Computed values

Q: What does r2SCAN with HSE06 band edges give for a Mo-site vacancy (VMo) in Bi₁₀Mo₃O₂₄ (C2) (on the 4c site with fractional coordinates (0.13, 0.96, 0.93)) (remark: further charges may be stable; From another starting structure this defect rearranged the whole cell, so a lower form exists, its energies are upper limits, and its levels may be wrong)?
A: The (1+/1−) level relative to the valence band maximum is 1.44 eV, the (1+/1−) level's depth below the conduction band minimum is 2.38 eV, the (1−/2−) level relative to the valence band maximum is 1.53 eV, the (1−/2−) level's depth below the conduction band minimum is 2.28 eV, the (2−/3−) level relative to the valence band maximum is 1.92 eV and the (2−/3−) level's depth below the conduction band minimum is 1.90 eV.

Task: estimate the hybrid DFT (HSE06) result for a vacancy of O next to a vacancy of O in cubic Sc2O3 (Ia-3) (remark: at or just beyond a band edge in HSE06).
Answer: (1−/2−) level relative to the valence band maximum 5.71 eV and (1−/2−) level's depth below the conduction band minimum -0.01 eV

Q: What does r2SCAN with HSE06 band edges give for N on O's site in Ba2InGaO5 (Imma) (site 4c at 0.25 0.25 0.25)?
A: The (0/1−) level relative to the valence band maximum is 1.35 eV and the (0/1−) level's depth below the conduction band minimum is 1.56 eV.

Q: What does hybrid DFT (HSE06) give for O replacing F (OF) in BaCuFSe (P4/nmm)?
A: The (0/1−) level relative to the valence band maximum is 0.10 eV and the (0/1−) level's depth below the conduction band minimum is 2.45 eV.

Task: estimate the r2SCAN with HSE06 band edges result for Si replacing Al (SiAl) in T2-Al₂C₂Mg.
Answer: (1+/0) level relative to the valence band maximum 2.48 eV and (1+/0) level's depth below the conduction band minimum 0.01 eV

Q: What does r2SCAN with HSE06 band edges give for Al on P's site in Sr3Al2P4 (C2/c) (site 8f at 0.12 0.32 0.02)?
A: The (1+/0) level relative to the valence band maximum is 0.60 eV, the (1+/0) level's depth below the conduction band minimum is 1.38 eV, the (0/1−) level relative to the valence band maximum is 1.08 eV, the (0/1−) level's depth below the conduction band minimum is 0.90 eV, the (1−/2−) level relative to the valence band maximum is 1.77 eV and the (1−/2−) level's depth below the conduction band minimum is 0.20 eV.

Q: What does r2SCAN+rVV10 with HSE06 band edges give for Ni replacing Li (NiLi) in LiSTl (P4/nmm)?
A: The (2+/1+) level relative to the valence band maximum is 0.32 eV, the (2+/1+) level's depth below the conduction band minimum is 1.19 eV, the (1+/0) level relative to the valence band maximum is 1.13 eV, the (1+/0) level's depth below the conduction band minimum is 0.38 eV, the (0/1−) level relative to the valence band maximum is 1.49 eV and the (0/1−) level's depth below the conduction band minimum is 0.02 eV.

Task: estimate the hybrid DFT (HSE06) result for a Nb–Ge defect pair (NbZr–GeZr) in monoclinic zirconia.
Answer: (2−/3−) level relative to the valence band maximum 4.74 eV and (2−/3−) level's depth below the conduction band minimum 0.47 eV

Q: What does r2SCAN with HSE06 band edges give for Ti on Ta's site in M-type LuTaO4 (C2/c)?
A: The (0/1−) level relative to the valence band maximum is 1.03 eV, the (0/1−) level's depth below the conduction band minimum is 4.69 eV, the (1−/2−) level relative to the valence band maximum is 5.18 eV and the (1−/2−) level's depth below the conduction band minimum is 0.53 eV.

Q: What does hybrid DFT (HSE06) give for a Mg–In defect pair (MgGa–InGa) in beta-gallium oxide?
A: The (1+/0) level relative to the valence band maximum is 0.49 eV, the (1+/0) level's depth below the conduction band minimum is 3.69 eV, the (0/1−) level relative to the valence band maximum is 0.80 eV and the (0/1−) level's depth below the conduction band minimum is 3.38 eV.

Task: estimate the r2SCAN+rVV10 with HSE06 band edges result for a H-site vacancy (VH) in C₁₁H₁₀Cu₂I₂N₂S (P-1) (Wyck. 2i, x/a = 0.02, y/b = 0.3, z/c = 0.03) (remark: further charges may be stable).
Answer: (0/1−) level relative to the valence band maximum 1.30 eV and (0/1−) level's depth below the conduction band minimum 1.47 eV

Q: What does r2SCAN with HSE06 band edges give for Zn vacancy in ZnBe3Se4 (P-43m) (remark: further charges may be stable)?
A: The (2+/0) level relative to the valence band maximum is 0.15 eV, the (2+/0) level's depth below the conduction band minimum is 3.41 eV, the (1−/2−) level relative to the valence band maximum is 1.41 eV and the (1−/2−) level's depth below the conduction band minimum is 2.15 eV.

Task: estimate the DFT (r2SCAN) result for a Si–Mg defect pair (SiB–MgB) in zinc-blende boron nitride (remark: at or just beyond a band edge in HSE06).
Answer: (0/2−) level relative to the valence band maximum 5.44 eV

Task: estimate the hybrid DFT (HSE06) result for Co on Hf's site in CaHfTi2O7 (P-1) (site 2i at 0.5 0.76 0.97) (remark: further charges may be stable).
Answer: (3+/2+) level relative to the valence band maximum 0.66 eV, (3+/2+) level's depth below the conduction band minimum 3.98 eV, (2+/1−) level relative to the valence band maximum 1.32 eV, (2+/1−) level's depth below the conduction band minimum 3.31 eV, (1−/2−) level relative to the valence band maximum 1.75 eV and (1−/2−) level's depth below the conduction band minimum 2.88 eV

Q: What does hybrid DFT (HSE06) give for Nd replacing Hg (NdHg) in AgAlHg₂S₄ (I-42m) (remark: 4f levels left out)?
A: The (1+/0) level relative to the valence band maximum is 1.57 eV and the (1+/0) level's depth below the conduction band minimum is 0.00 eV.

Q: What does r2SCAN+rVV10 with HSE06 band edges give for O on Te's site in ZnTe (F-43m)?
A: The (0/1−) level relative to the valence band maximum is 1.62 eV, the (0/1−) level's depth below the conduction band minimum is 0.70 eV, the (1−/2−) level relative to the valence band maximum is 2.03 eV and the (1−/2−) level's depth below the conduction band minimum is 0.29 eV.